Q: What does r²SCAN give for BaNaSb (P4/nmm)?
A: The unit-cell volume (Z = 2) is 213.4 Å³.

Q: What does r²SCAN+rVV10 give for TiCu2Si2 (I4/mmm)?
A: The unit-cell volume is 133.3 Å³ and the number of formula units Z is 2.

Task: estimate the r²SCAN result for Y₂CaO₂ (I4/mmm).
Answer: unit-cell volume (Z = 2) 263.2 Å³ and volume per atom 26.32 Å³

Task: estimate the r²SCAN result for Ni15Zn4Ge (P4/mmm).
Answer: unit-cell volume 220.6 Å³, number of atoms in the cell 20 and volume per atom 11.03 Å³